Crystal	Space group	Functional	Result
monoclinic TaSi₃₁	Cm	r2SCAN meta-GGA	cell volume (64 atoms) 1308 Å³
rhombohedral Li₅Pt₂	R3̄m	r2SCAN meta-GGA	conventional cell volume (hexagonal axes, Z = 3) 288.1 Å³